DFT results

Ca3Mn2O6 in I4/mmm, no. 139, (001) slab, outermost layer O, subsurface Ca, from the bulk band edges / HSE / surface ionization energy 5.4 eV
CrBO3 in R-3c, (10-14) surface, ending in O over CrBO, from the bulk band edges / r2SCAN+U / surface ionization energy 6.9 eV
ZnMn3O7 in R-3, no. 148, (0001) slab, outermost layer Zn, subsurface 7 O, from the bulk band edges / r2SCAN+U / surface ionization energy 7.5 eV
Sr24Hf5ZrO36 in P-3, no. 147, (11-20) slab / r²SCAN / surface ionization energy 4.1 eV
Te2SO7 in Pmn21, (100) surface, ending in O over Te, from the bulk band edges / HSE / surface ionization energy 7.7 eV
Ag2HgSiS4 in I-42m, (110) surface, ending in half a plane of Ag over S, from the bulk band edges / HSE / surface ionization energy 6.8 eV
CaFe2O4-type calcium gallate, (001) slab / r²SCAN / surface ionization energy 5.0 eV
CuMg2InSe4 in Cm, no. 8, (110) slab, outermost layer Cu, subsurface Se, from the bulk band edges / r2SCAN+rVV10 / surface ionization energy 5.0 eV
CaV2O4 in P2_1/c, no. 14, (010) slab, outermost layer O, subsurface O and Ca, from the bulk band edges / HSE / surface ionization energy 5.2 eV
strontium metasilicate (SrSiO3) in Pna2_1, no. 33, (010) slab, 5.6 Å film / DFT-LDA / surface ionization energy 5.1 eV
K3AuO2 in Ibam, no. 72, (112) slab / r²SCAN / surface ionization energy 2.3 eV
Mg3Nb2O8 in C2/m, no. 12, (20-1) slab, outermost layer O, subsurface Nb, from the bulk band edges / r²SCAN / surface ionization energy 9.1 eV